DFT results

r2SCAN run on B₃LiS₆Sr (Cc, #9) finished: square of the largest thickness-shear coupling factor k = 1.8 %, highest transverse thin-film piezoelectric coefficient e_31,f = 0.24 C/m2, highest figure of merit for piezoelectric energy harvesting = 0.88 GPa
r2SCAN run on γ-CaP2O6 (Cc) finished: square of the largest thickness-shear coupling factor k = 1.7 %, highest transverse thin-film piezoelectric coefficient e_31,f = 0.26 C/m2, highest figure of merit for piezoelectric energy harvesting = 1.3 GPa
r2SCAN run on Sr4Al6O12Se (I-43m) finished: square of the largest thickness-shear coupling factor k = 7.3 %, highest transverse thin-film piezoelectric coefficient e_31,f = 0.55 C/m2, highest figure of merit for piezoelectric energy harvesting = 3.7 GPa
r2SCAN run on orthorhombic zinc tin nitride (Pna2₁, #33) finished: square of the largest thickness-shear coupling factor k = 3.6 %, highest transverse thin-film piezoelectric coefficient e_31,f = 0.80 C/m2, highest figure of merit for piezoelectric energy harvesting = 5.3 GPa